HfTa5Mo4 (P4/mmm) / DFT-r2SCAN / formation energy: -0.13 eV atom⁻¹
beta-K2SO4-type Cs2SeO4 (Pnma) / DFT-r2SCAN / first-neighbor distance r(Se–O): 1.65 Å / first-neighbor distance r(Cs–O): 3.06 Å
Si2(CN2)N2 (Aea2), H in an interstitial position (H_i) / DFT-HSE06 / (-1/+1) thermodynamic transition level above the valence band edge: 2.80 eV / (-1/+1) thermodynamic transition level below the conduction band edge: 3.00 eV
Ag2CdI4 (I-42m), free carriers (electrons) / HSE06 + SOC / S at carrier concentration 1e+18 cm⁻³ and T = 900 K: -472 μV K⁻¹ / S at carrier concentration 1e+19 cm⁻³ and T = 900 K: -278 μV K⁻¹ / S at carrier concentration 1e+20 cm⁻³ and T = 900 K: -113 μV K⁻¹
BaH(OH) (P4/nmm) / DFT-r2SCAN / formation energy: -1.47 eV atom⁻¹
YHfPt6 (P4/mmm) / DFT-r2SCAN / mass per unit volume: 17.97 g/cm^3 / energy above the convex hull of competing phases: -4 meV per atom / atomization energy per atom: 6.69 eV atom⁻¹ / N(E_F): 0.40 per eV per atom
melt-quenched amorphous Mo47N33W20 / DFT-r2SCAN (remark: a learned potential made the glass; this method failed its lab check) / κ_total at 300 K: 4.60 W/m-K / electronic thermal conductivity at 300 K: 4.01 W/m-K / lattice thermal conductivity κ_L at 300 K: 0.59 W/m-K
La2Ag3AuAl4 (P-4m2) / DFT-r2SCAN / La 5d electron count per atom (filled states): 2.2 / occupied La 5d band center relative to the Fermi level: -1.98 eV / La 4f electron count per atom (filled states): 0.1 / occupied La 4f band center relative to the Fermi level: -1.66 eV / Ag 4d electron count per atom (filled states): 9.7 / occupied Ag 4d band center relative to the Fermi level: -5.53 eV